Simulation summary

r²SCAN gives ThFe3Co2 [P6/mmm] a square root of the Fermi-surface average of v_F² of 3.46 10⁵ m/s, an intraband plasma frequency for a-axis polarisation of 3.33 eV, a plasma frequency along the b axis of 3.33 eV and an intraband plasma frequency for c-axis polarisation of 4.52 eV.
r²SCAN predicts that Nb₂Ga₃ [P4/m] has a square root of the Fermi-surface average of v_F² of 3.63 10⁵ m/s, an intraband plasma frequency for a-axis polarisation of 3.17 eV, a plasma frequency along the b axis of 3.17 eV and an intraband plasma frequency for c-axis polarisation of 3.39 eV.
r²SCAN gives TlIn₂S₄ [I4̄] a square root of the Fermi-surface average of v_F² of 2.75 10⁵ m/s, an intraband plasma frequency for a-axis polarisation of 2.21 eV, a plasma frequency along the b axis of 2.21 eV and an intraband plasma frequency for c-axis polarisation of 0.86 eV.
r²SCAN predicts that TiNbC2 [R-3m] has a square root of the Fermi-surface average of v_F² of 6.84 10⁵ m/s, an intraband plasma frequency for a-axis polarisation of 5.80 eV, a plasma frequency along the b axis of 5.80 eV and an intraband plasma frequency for c-axis polarisation of 6.03 eV.